Computed values

Within HSE06+D3(BJ), Al2SnSi3O11 [P1] is found to have a volume of 13.2 Å³/atom.
VS₂ [Pa3̄, No. 205] was studied in MACE-MPA-0 (machine-learned potential), where its volume equals 16.1 Å³/atom.
Ta₄Nb₄Ru [I4/mmm, No. 139] was studied in r2SCAN, where its superconducting temperature at other mu star (0.10) equals 7.2 K and its superconducting temperature at other mu star (0.16) equals 4.1 K.
Ag2PbIrCl8 [P2/m] was studied in r2SCAN+rVV10, where its band centre from the Fermi level (filled shells, Ir 5d) equals -2.88 eV, its electrons per atom (filled shells, Cl 3p) equals 5.4 and its band centre from the Fermi level (filled shells, Cl 3p) equals -3.09 eV.
LaTi(PO₄)₂ [C2, No. 5] (calculated at 300 K) was studied in r2SCAN+U, where its frequency below which heat is carried in 100 nm grains (50%) equals 80 cm-1 and its frequency below which heat is carried in 100 nm grains (90%) equals 335 cm-1.
Pd₇Pt₂ [P3̄1m, No. 162] was studied in r2SCAN, where its absorption of a small sphere in water (400 to 700 nm) equals 13 μm²/μm³ and its absorption of a small sphere in water (700 to 1350 nm) equals 2.6 μm²/μm³.
A disordered solid solution of As₀.₀₆₇Ga₀.₉₃₃P [F4̄3m, No. 216] was studied in HSE06, where its calculated band gap equals 0.86 eV.
Ba2PbUS6 [C2/m] was studied in r2SCAN+rVV10, where its electron density of states mass equals 36 m_e, its effective density of conduction states at 300 K equals 5.5e+21 per cm³, its distance to the next conduction band equals 0.20 eV, its hole mass equals 1.2 m_e, its hole density of states mass equals 1.1 m_e and its effective density of valence states at 300 K equals 3.1e+19 per cm³.
Within r2SCAN with HSE06 band edges, the Alᵢ defect in ordered Ga₀.₂₅Al₁.₇₅O₃ [R3̄, No. 148] is found to have a transition level above valence band (+1/0) of 7.35 eV and a transition level below conduction band (+1/0) of 0.05 eV.
Within r2SCAN, Ni₂FeTe₂ [P2₁/m, No. 11] is found to have an electrons per atom (filled shells, Te 5p) of 4.4 and a band centre from the Fermi level (filled shells, Te 5p) of -4.40 eV.
Within r2SCAN with spin–orbit coupling, PdGeS₃ [C2/m, No. 12] (remark: The undoped crystal's own electrons and holes change the coefficient by 10 μV/K or more up to 10¹⁸ per cm³ at 900 K, and the second set's often at heavier doping and lower temperature too. Those values hang on the gap, and on giving electrons and holes the same relaxation time. r2SCAN usually makes a gap too narrow) is found to have a undoped conductivity over relaxation time (best conducting, 900 K) of 0.0043 ×10¹⁸ per Ω m s and a undoped conductivity over relaxation time (second, 900 K) of 0.0026 ×10¹⁸ per Ω m s.
Within WC, a freestanding sheet of ordered In₀.₅Ga₀.₅S₀.₅Se₀.₅ (both in-plane lattice constants changed by +0.75%) is found to have an ionization potential of 5.39 eV.
Cs₂BrClF₈ [Immm, No. 71] was studied in r2SCAN shifted to the HSE06 gap, where its onset of direct absorption at 1 per μm equals 5.98 eV, its calculated onset above band gap equals 0.77 eV, its onset of direct absorption at 10 per μm equals 6.46 eV, its direct absorption at 589 nm equals 0.00 per μm and its efficiency of an ideal solar cell 0.5 μm thick by direct absorption equals 0.0 %.
Y₂RuRhZn [Imm2, No. 44] was studied in r2SCAN, where its shear modulus equals 34.6 GPa, its Young's modulus equals 94.0 GPa, its Poisson ratio equals 0.36, its density equals 7.53 g/cm³, its hydrostatic bulk modulus equals 111 GPa and its universal anisotropy index equals 0.81.
Mg₂InSi [P2₁/m, No. 11] was studied in r2SCAN, where its states at the Fermi level per eV per atom of its element (In 5s) equals 0.093, its states at the Fermi level per eV per atom of its element (In 5p) equals 0.38 and its states at the Fermi level per eV per atom of its element (Si 3p) equals 0.25.
Within PBEsol, the In_Zn defect (6-fold site) in ScZn₂ [P6₃/mmc, No. 194] (1/24 substitution) is found to have a substitution energy of 0.10 eV.